Calculated properties

Task: estimate the r2SCAN meta-GGA result for cubic NiP₂ (Pa-3, no. 205).
Answer: direction-averaged CLTE at 300 K (full QHA with r2SCAN) 7.5 10⁻⁶/K and degree of cancellation of the positive thermal expansivity contribution by negative-γ phonon modes at T = 300 K (r2SCAN meta-GGA) 0.0 %

Q: What does mBJ give for orthorhombic Sc₂InYN₄ (Cmmm, no. 65) (remark: doubtful)?
A: The directionally averaged hole effective mass (harmonic mean) is 0.627 mₑ.